Computed values

We ran DFT (PBEsol) on tetragonal RbCuScN2 in P-4m2 (remark: doubtful) and found that its cell volume V is 90.95 Å³, its number of atoms in the cell is 5 and its volume per atom is 18.19 Å³.